Computed values

crystal  symmetry  case  theory  longest distance from C to its first shell of neighbours [Å]  change in volume [%]
SiC  Imm2, No. 44  pressurized to 4 GPa  r2SCAN  1.617  -1.983
C$_8$H$_{22}$N$_2$O$_{20}$  P$\bar{1}$, No. 2  pressurized to 3 GPa  rVV10  1.293  -12.45